Calculated properties

formula; space group; method; result
CdHgZn2Te4 (cadmium mercury zinc telluride); Amm2, no. 38; PET-OMat-S (machine-learned potential); "volume of the conventional unit cell 527.0 Å³; number of atoms in the cell 16"
BeThN2 (beryllium thorium nitride); Pnma, no. 62; r²SCAN; "volume of the conventional unit cell (16 atoms) 205.3 Å³; volume per atom 12.83 Å³"
intermetallic CaMg2Zn3; P4/mmm, no. 123; r²SCAN; "volume of the conventional unit cell (Z = 1) 117.0 Å³; volume per atom 19.50 Å³"
CsCdInTe3 (cesium cadmium indium telluride); C2/c, no. 15; BLYP; "volume of the conventional unit cell 4420 Å³; number of formula units Z 16"
Sr2FeHfO6; C2/m; r2SCAN+U; "volume of the conventional unit cell 503.2 Å³; number of formula units Z 4"
HfTiN2O; I4mm, no. 107; SCAN; "volume of the conventional unit cell 155.3 Å³; number of formula units Z 2"
Fr2MgH4 (francium magnesium hydride); I4/mmm, no. 139; r²SCAN; "volume of the conventional unit cell 288.3 Å³; number of atoms in the cell 14"
PbSnO2 (lead tin oxide); P4mm, no. 99; r2SCAN+rVV10; "volume of the conventional unit cell 73.28 Å³; number of atoms in the cell 4; volume per atom 18.32 Å³"
AsHF6; P-1, no. 2; r2SCAN+D4; "volume of the conventional unit cell 191.0 Å³; number of atoms in the cell 16"
RbHfS2 (rubidium hafnium sulfide); P6_3/mmc, no. 194; r2SCAN+rVV10; "volume of the conventional unit cell 182.3 Å³; number of atoms in the cell 8"
rhombohedral GST124; -; rev-vdW-DF2; "volume of the conventional unit cell (hexagonal axes) 653.7 Å³; number of formula units Z 3; volume per atom 31.13 Å³"
MgGaTeI2; R3m, no. 160; r2SCAN+rVV10; "volume of the conventional unit cell (hexagonal axes) 980.7 Å³; number of atoms in the cell 30; volume per atom 32.69 Å³"